DFT results

Q: What does r2SCAN+D3(BJ) give for trigonal AlSbSiS [P3m1]?
A: The average electron effective mass is 0.48 m₀.

Q: What does r2SCAN+D3(BJ) give for orthorhombic WLa2N4 [Fddd]?
A: The average electron effective mass is 0.44 m₀.

Q: What does r2SCAN+U+rVV10 give for triclinic MnLi2RbCl6 [P1]?
A: The average electron effective mass is 6.10 m₀.

Q: What does r2SCAN meta-GGA give for monoclinic Na3SiH7 [C2/m]?
A: The average electron effective mass is 0.48 m₀.

Task: estimate the vdW-DF-C09 result for MoO3-II [P21/m] (+4.5% shear strain between [100] and [010]) (remark: doubtful).
Answer: average electron effective mass 0.95 m₀

Task: estimate the r2SCAN meta-GGA result for tetragonal GaZn2NaS4 [I-42m].
Answer: average electron effective mass 0.23 m₀

Task: estimate the optB88-vdW result for NaPbIrH6 [P3m1].
Answer: average electron effective mass 0.69 m₀

Task: estimate the r2SCAN+rVV10 result for Cs4HBr2Cl [P2/m].
Answer: average electron effective mass 0.75 m₀